Simulation summary

Task: estimate the DFT-r2SCAN result for a (31-2)-oriented surface of monoclinic V3Ta2C4 in C2/m, #12.
Answer: surface energy 1.8 J/m²

Task: estimate the PET-OMat-S (machine-learned potential) result for trigonal ScLiCs2Cl6 in P-3m1, #164.
Answer: shear modulus (Hill average) 5.14 GPa, Young's modulus (Hill average) 13.50 GPa, elastic constant C11 23.02 GPa, elastic constant C12 7.49 GPa, elastic constant C13 3.09 GPa and elastic constant C33 35.84 GPa

Task: estimate the r2SCAN with HSE06 band edges result for the point defect Va_{O} in anorthite (Al2CaSi2O8) in P-1, #2 (2i site at (0.01, 0.07, 0.33)) (remark: further charges may be stable).
Answer: transition level above valence band (+2/0) 2.86 eV and transition level below conduction band (+2/0) 3.86 eV

Q: What does optB88-vdW give for monoclinic InCl3 in C2/m, #12?
A: The formation energy is -1.3 eV per atom.
Experimentally, it has a formation enthalpy of -128.4 kcal/mol (298 K).

Q: What does r2SCAN with HSE06 band edges give for F on O's site in BaSrMgSi2O7 in P21 (site 2a at 0.24 0.69 0.13)?
A: The unpaired electrons (charge +1) is 0.00, the unpaired electrons (charge 0) is 1 and the unpaired electrons (charge -1) is 0.00.

Task: estimate the DFT-r2SCAN result for tetragonal ordered Sr0.25Ca0.75Pt in P4/mmm, #123.
Answer: computed band gap 0.0 eV

Q: What does DFT-PBEsol give for rhombohedral Nb3Se2 in R-3m, #166?
A: The density of states within about 0.2 eV of the Fermi level is 0.844 states/eV per atom.

Q: What does a dielectric-dependent hybrid + spin-orbit coupling give for the interface of β-Ga0.75Al1.25O3 with β-Ga1.75In0.25O3 grown on β-Ga2O3(010)?
A: The electron barrier from the first layer into the second is -1.49 eV, the computed first layer's gap is 6.37 eV and the computed second layer's gap is 4.85 eV.